Calculated properties

C15 SrRh$_2$ (311) by DFT (r2SCAN) -> work function Φ 3.13 eV
LiPtBi [P63/mmc], (11-24) surface by r²SCAN+rVV10 -> work function Φ 4.06 eV
Ti2TaTl [Cmcm], (010) surface by DFT (r2SCAN) -> work function Φ 4.68 eV
NiAsS [P213], (210) surface, ending in 2 As over 2 Ni by DFT (r2SCAN) -> work function Φ 5.01 eV
La6SbP2Te3 [C2/m], (001) surface, ending in La over Te by r²SCAN+rVV10 -> work function Φ 3.15 eV
O1 Ti12 Zr6 (10$\bar{1}$1) [R$\bar{3}$m, No. 166] by DFT (r2SCAN) -> work function Φ 3.84 eV
Au2 Pd1 Zn6 (100) [C2/m, No. 12], film 8.3 angstroms in thickness by BLYP -> work function Φ 3.96 eV
Ba5 Pd4 S1 (010) [Immm, No. 71] by DFT (r2SCAN) -> work function Φ 2.03 eV
Mo3 Zn1 (111) [Pm$\bar{3}$n, No. 223] by DFT (r2SCAN) -> work function Φ 4.05 eV
Au6 Ba2 Mg1 Si1 (11$\bar{2}$0) [R$\bar{3}$m, No. 166], film 13.5 angstroms in thickness by DFT (r2SCAN) -> work function Φ 3.83 eV
Co3 Ga2 Ge1 (151) [Cmmm, No. 65] by DFT (r2SCAN) -> work function Φ 4.54 eV
Mo1 Pd4 W1 (110) [P4/mmm, No. 123], film 7.7 angstroms in thickness by DFT (r2SCAN) -> work function Φ 4.60 eV
Y8Ti, (100) film, about 10 Å thick ({110} on the underlying cubic axes), with Sc for the outermost Y by DFT (PBEsol) -> work function Φ 3.26 eV
P1 Rh2 (111) [Fm$\bar{3}$m, No. 225], outermost layer Rh, subsurface P by DFT (r2SCAN) -> work function Φ 4.69 eV
Hf4 N5 Ti1 (110) [I4/m, No. 87], outermost layer HfN, subsurface HfN, HfN and TiN by DFT (r2SCAN) -> work function Φ 2.94 eV
Ni2Ru [Immm], (013) surface by DFT (r2SCAN) -> work function Φ 5.07 eV